Simulation summary

AgInGeTe4 (#82) by r²SCAN+rVV10 => convex hull distance ΔE_hull 0.0 meV atom⁻¹, crystal binding energy relative to isolated atoms 3.06 eV atom⁻¹, ρ_calc 5.96 g cm⁻³, formation energy with SOC -0.215 eV atom⁻¹